Calculated properties

Q: What does r2SCAN+rVV10 give for the face-centered cubic Pt (100)/triclinic HfZrO4 (101) [baddeleyite (-101)] interface?
A: The closest atomic contact across the interface is 1.97 angstrom and the interface dipole is 0.874 eV.